DFT results

- La2Fe (P4_2/mnm): GGA-PBE total magnetic moment 0.00 μB per formula unit
- Cs2IrCl6 (cesium hexachloroiridate(IV)) (Fm-3m): r²SCAN+rVV10 magnetic moment 1.00 μB/formula unit
- RhPb2 (I4/mcm): r²SCAN total magnetic moment 0.00 μB per formula unit
- KPdBi2 (P4/nmm): GGA-PBE magnetic moment per formula unit 0.00 μB